Simulation summary

r²SCAN+rVV10 gives Cs2CaYBr6 (P-3m1) a D_calc of 4.10 g/cm^3, an energy above the convex hull of competing phases of 58 meV/atom and an E_coh of 3.79 eV per atom.
r2SCAN gives U2ReC2 (I4/mmm) a D_calc of 15.19 g/cm^3, an E_coh of 6.92 eV per atom and a DOS(EF) of 1.07 per eV per atom.
r2SCAN gives Sc2UO5F2 (P4/mmm) a D_calc of 4.67 g/cm^3, an energy above the convex hull of competing phases of 235 meV/atom and an E_coh of 6.45 eV per atom.
r2SCAN gives Ca5(BO3)3F (Cm) a D_calc of 2.91 g/cm^3, an energy above the convex hull of competing phases of 4 meV/atom and an E_coh of 6.31 eV per atom.
Experiment gives ScRu (Pm-3m) a density of 7.4 g/cm³ (B2) and a = 3.203 Å (CsCl type). PBEsol predicts that CsCl-type ScRu has a D_calc of 7.634 g/cm^3, a nearest-neighbor distance averaged over all atoms of 2.743 angstrom, a lattice constant a of 3.167 angstrom and an avg. NN distance at the Sc site (8 neighbors) of 2.743 angstrom.
r2SCAN predicts that Cs2AlH5 (I4mm) has a D_calc of 3.01 g/cm^3, an energy above the convex hull of competing phases of 15 meV/atom and an E_coh of 2.39 eV per atom.
r2SCAN predicts that W4ReAlC6 (R-3m) (without spin polarization) has a D_calc of 13.94 g/cm^3, an E_coh of 7.42 eV per atom and a DOS(EF) of 0.317 per eV per atom.
r2SCAN predicts that Cr2UWO8 (P2) has a D_calc of 7.98 g/cm^3 and an E_coh of 6.24 eV per atom.
PBE predicts that PdIn4 (Ccce) has a D_calc of 7.631 g/cm^3, a nearest-neighbor distance averaged over all atoms of 2.805 angstrom, a lattice constant a of 6.385 angstrom, a cell length b of 12.05 angstrom, a c-axis length of 6.401 angstrom and an average bond length from Pd to its 8 closest atoms of 2.810 angstrom.
r²SCAN+rVV10 predicts that Ba4Bi4Te4S7 (C2/m) has a D_calc of 5.87 g/cm^3, an energy above the convex hull of competing phases of 62 meV/atom, an E_coh of 3.85 eV per atom and a DOS(EF) of 0.09 per eV per atom.
r2SCAN predicts that Hf2Zr3Ir3H (P6_3/mcm) has a D_calc of 12.86 g/cm^3, an energy above the convex hull of competing phases of 62 meV/atom, an E_coh of 6.73 eV per atom and a DOS(EF) of 0.83 per eV per atom.
r²SCAN+rVV10 predicts that Ca2FeCoB2 (P-4m2) has a D_calc of 3.44 g/cm^3, an energy above the convex hull of competing phases of 67 meV/atom, an E_coh of 4.69 eV per atom and a DOS(EF) of 0.56 per eV per atom.
r2SCAN gives FeOCl·H2O (P2_1) a D_calc of 2.49 g/cm^3, an energy above the convex hull of competing phases of 54 meV/atom and an E_coh of 3.91 eV per atom.
r2SCAN gives Os2SiB (Pnma) a D_calc of 14.99 g/cm^3, an E_coh of 6.95 eV per atom and a DOS(EF) of 0.392 per eV per atom.
rev-vdW-DF2 predicts that tungsten nitride trichloride (P4_2nm) has a D_calc of 4.47 g/cm^3 and an energy above the convex hull of competing phases of 102 meV/atom.
r²SCAN+U gives NiF3 (R-3) a D_calc of 4.48 g/cm^3 and an energy above the convex hull of competing phases of -94 meV/atom.
r2SCAN gives Li8CeC (C2/m) a D_calc of 1.67 g/cm^3, an energy above the convex hull of competing phases of 39 meV/atom and an E_coh of 2.44 eV per atom.
r2SCAN gives KCrCl3 (Pnma) a D_calc of 2.70 g/cm^3, an E_coh of 3.41 eV per atom and a DOS(EF) of 0.094 per eV per atom.
r²SCAN+rVV10 predicts that YCoGeH2 (P-6m2) has a D_calc of 6.18 g/cm^3, an energy above the convex hull of competing phases of 139 meV/atom, an E_coh of 4.07 eV per atom and a DOS(EF) of 0.42 per eV per atom.
r2SCAN gives Li2ZnSiS4 (I-4) a D_calc of 2.53 g/cm^3, an energy above the convex hull of competing phases of -24 meV/atom and an E_coh of 3.81 eV per atom.
r2SCAN gives Heusler Ru2MnGe a D_calc of 10.29 g/cm^3, an energy above the convex hull of competing phases of -156 meV/atom, an E_coh of 5.28 eV per atom and a DOS(EF) of 0.52 per eV per atom.
r2SCAN predicts that molybdenum dinitride (R3m) has a D_calc of 5.57 g/cm^3 and an E_coh of 4.72 eV per atom.
r2SCAN gives TaWReRu (F-43m) a D_calc of 17.45 g/cm^3, an E_coh of 7.53 eV per atom and a DOS(EF) of 0.80 per eV per atom.
r²SCAN+rVV10 gives rock-salt YBi (Fm-3m) a D_calc of 7.94 g/cm^3, an energy above the convex hull of competing phases of -281 meV/atom, an E_coh of 4.59 eV per atom and a DOS(EF) of 0.11 per eV per atom.
r2SCAN gives KTlNb2O6 (R3m) a D_calc of 6.49 g/cm^3, an energy above the convex hull of competing phases of 36 meV/atom and an E_coh of 5.80 eV per atom.
r²SCAN+rVV10 gives KAg3TiS4 (P-43m) a D_calc of 3.90 g/cm^3, an energy above the convex hull of competing phases of 9 meV/atom and an E_coh of 3.92 eV per atom.
In experiments on SrBr2 (P4/n), the density is 4216 kg/m³, or 4.216 g/cm³ (297 K) and the cohesive energy is 263.6 kcal/mol. r2SCAN gives SrBr2 (Pnma) a D_calc of 3.90 g/cm^3, an energy above the convex hull of competing phases of -829 meV/atom and an E_coh of 3.91 eV per atom.
rev-vdW-DF2 gives ordered AuI0.75Cl0.25 (Imm2) a D_calc of 7.70 g/cm^3 and an energy above the convex hull of competing phases of 46 meV/atom.
r2SCAN gives SrMgHg2 (P4/mmm) a D_calc of 8.37 g/cm^3, an energy above the convex hull of competing phases of 58 meV/atom, an E_coh of 1.51 eV per atom and a DOS(EF) of 0.48 per eV per atom.
r2SCAN predicts that LiCrTaO6 (P-42_1m) has a D_calc of 5.86 g/cm^3, an energy above the convex hull of competing phases of 124 meV/atom and an E_coh of 5.64 eV per atom.
r2SCAN gives AgBa2GaO5 (P4/mmm) a D_calc of 6.84 g/cm^3, an energy above the convex hull of competing phases of 71 meV/atom, an E_coh of 4.62 eV per atom and a DOS(EF) of 0.08 per eV per atom.
r²SCAN+rVV10 gives AgZrCl7 (P-1) a D_calc of 3.13 g/cm^3, an energy above the convex hull of competing phases of 42 meV/atom and an E_coh of 3.41 eV per atom.